ordered Ga0.5Al0.5P in R3m
functional: vdW-DF-cx
conventional cell volume (hexagonal axes, 12 atoms): 253.9 Å³
volume per atom: 21.16 Å³

TlSrCl3 in Cmcm
functional: r2SCAN+rVV10
unit cell volume: 605.2 Å³
number of formula units Z: 4

Zn4HgSeTe4 in I4mm
functional: HSE06
unit cell volume: 509.8 Å³
number of formula units Z: 2
volume per atom: 25.49 Å³

BaSr2ZrAl2O9 in P-3m1
functional: LDA
volume of the unit cell (15 atoms): 177.8 Å³

Cu2FI in Pmc21
functional: PBE
unit cell volume (8 atoms): 179.7 Å³

cesium chromate in Pnma
functional: revTPSS
unit cell volume: 610.4 Å³
number of atoms in the cell: 28

LuAl(BO3)2 in R-3
functional: r2SCAN
unit cell volume (hexagonal axes, Z = 3): 284.4 Å³
volume per atom: 9.480 Å³

CuH4NiO4 in P-1
functional: rVV10
cell volume V (Z = 1): 81.23 Å³